Computed values

Compound  Symmetry  Functional  Specific heat at constant volume at 298 K [J g⁻¹ K⁻¹]
NaCs₂C₆N₉  P6₃/m  DFT-r2SCAN  0.622
PtGeSe  Pca2₁  DFT-r2SCAN  0.202
AGGS  I4̄  DFT-r2SCAN  0.413
CoCa₅O₆  C2/m  r2SCAN+U  0.706
Hg₂SrO₂Cl₂  P2₁/c  DFT-r2SCAN  0.265
TlCuPO4  C2/c  DFT-r2SCAN  0.343
Na3Co(NO2)6  R-3  r2SCAN+U  0.904
K3GaS3  P21/c  r2SCAN+rVV10  0.578
ordered Cd₀.₅Zn₀.₅O  Pmn2₁  DFT-r2SCAN  0.394
La₄K₅Si₄O₁₆F  I4̄  DFT-r2SCAN  0.499
V₂BaF₁₂  C2  r2SCAN+rVV10  0.640
BABF  P6̄2c  DFT-r2SCAN  0.528